Formula  Space group  Method  Remark  Result
In$_{4}$GaSb$_{5}$  Imm2, orthorhombic  PBEsol  -  unit cell volume 667.2 Å³; number of atoms in the cell 20
Sc6TeSe4  C2/m  HISS  -  unit cell volume 478.3 Å³; number of atoms in the cell 22; volume per atom 21.74 Å³
RbSb$_{2}$Se$_{4}$  P$\bar{1}$, triclinic  HSE06  -  unit cell volume (14 atoms) 456.2 Å³
SrPd2AsP3  Imm2  LDA  -  unit cell volume 275.0 Å³; number of atoms in the cell 14
BaNd$_{2}$PtO$_{5}$  P4/mbm, tetragonal  r2SCAN  -  unit cell volume (Z = 2) 273.1 Å³
AgC2S2O6F6  P-1  r2SCAN+D3(BJ)  -  unit cell volume 229.6 Å³; number of formula units Z 1
ZnS$_{2}$  Pa$\bar{3}$, cubic  r2SCAN  -  unit cell volume 210.6 Å³; number of formula units Z 4
V4Fe4Zn3Cu  I4mm  r2SCAN  doubtful  unit cell volume 299.9 Å³; number of atoms in the cell 24
CuPtSb  F$\bar{4}$3m, cubic  PBEsol  -  unit cell volume 222.9 Å³; number of formula units Z 4
Ba$_{2}$FeRuO$_{6}$  R3m, rhombohedral  r2SCAN  -  unit cell volume (hexagonal axes, Z = 6) 798.6 Å³; volume per atom 13.31 Å³
BaTiF$_{6}$  P2/m, monoclinic  PET-MAD-S 1.6 (machine-learned potential)  -  unit cell volume 121.9 Å³; number of atoms in the cell 8
Au$_{4}$InAs  F$\bar{4}$3m, cubic  MACE-MPA-0 (machine-learned potential)  -  unit cell volume 491.9 Å³; number of formula units Z 4